DFT results

tetragonal Mg2WPd9 [P4/mmm] by r²SCAN → calculated band gap 0.00 eV